r2SCAN+rVV10 predicts that orthorhombic La₂AgScTe₅ (Cmc2₁) has an a-axis electron effective mass of 0.43 m_0, an electron effective mass along [001] of 0.79 m_0 and an effective mass of electrons along the crystallographic b axis of 2.4 m_0.

r2SCAN gives tetragonal BaCu₆Ge₂ (P4/mmm) a DOS at the Fermi level of 0.38 per eV per atom.